Simulation summary

With r2SCAN, we obtain for Ca6Zn16N [Im-3m, cubic] a Fermi-level density of states of 0.58 per eV per atom.
Calculations on HfNi4P2 [P4_2/mnm, tetragonal] with r2SCAN yield a Fermi-level density of states of 0.77 per eV per atom.
Calculations on Ca2LaPt [Pnma] with r2SCAN yield a Fermi-level density of states of 0.89 per eV per atom.
Calculations on Li2V6O15 [C2/m, monoclinic] with r2SCAN+U yield a Fermi-level density of states of 0.12 per eV per atom.
With r2SCAN+rVV10, we obtain for SrPt2Bi4 [P4_2/mnm, tetragonal] a Fermi-level density of states of 0.47 per eV per atom.
Calculations on Mg3Pd3Au2 [Pmmm, orthorhombic] with r2SCAN yield a Fermi-level density of states of 0.22 per eV per atom.
Calculations on Ba2Ir2In [C2/c] with r2SCAN yield a Fermi-level density of states of 0.47 per eV per atom.
With r2SCAN, we obtain for FrRu2O8 [R-3m] a Fermi-level density of states of 0.67 per eV per atom.
Calculations on CaLa2PdPt2Sn3 [Amm2, orthorhombic] with r2SCAN yield a Fermi-level density of states of 0.35 per eV per atom.
With r2SCAN, we obtain for V2Ni3Rh4 [C2/m, monoclinic] a Fermi-level density of states of 1.00 per eV per atom.
With r2SCAN, we obtain for Ta3S5 [P1, triclinic] a Fermi-level density of states of 0.057 per eV per atom.
Calculations on Pd9Cu3B5 [P-62m] with r2SCAN yield a Fermi-level density of states of 0.24 per eV per atom.
With r2SCAN, we obtain for Sr2AgAu3Al4 [P-4m2, tetragonal] a Fermi-level density of states of 0.45 per eV per atom.
Calculations on Mg4Cu2In5 [P2/m] with r2SCAN yield a Fermi-level density of states of 0.32 per eV per atom.
Calculations on MnNi2Pd [P4/mmm, tetragonal] with r2SCAN yield a Fermi-level density of states of 0.48 per eV per atom.
Calculations on La2Ga5Al3 [Ibam] with r2SCAN yield a Fermi-level density of states of 0.34 per eV per atom.
Calculations on NbV6Sn6 [P6/mmm, hexagonal] with r2SCAN yield a Fermi-level density of states of 0.42 per eV per atom.
With r2SCAN, we obtain for LaAgSn [P6_3mc, hexagonal] a Fermi-level density of states of 0.082 per eV per atom.
Calculations on La3N2Se [Cmcm, orthorhombic] with r2SCAN yield a Fermi-level density of states of 0.36 per eV per atom.
With r2SCAN, we obtain for Ca5Si4 [C2/m, monoclinic] a Fermi-level density of states of 0.34 per eV per atom.
With r2SCAN, we obtain for La5In3 [I4/mcm, tetragonal] a Fermi-level density of states of 0.79 per eV per atom.
With r2SCAN, we obtain for HfZr5N6 [C2/m] a Fermi-level density of states of 0.31 per eV per atom.
With r2SCAN+rVV10, we obtain for AsN2Se2 [C2/m, monoclinic] a Fermi-level density of states of 0.38 per eV per atom.
Calculations on Mg3Rh3In2 [Pmmm, orthorhombic] with r2SCAN yield a Fermi-level density of states of 0.30 per eV per atom.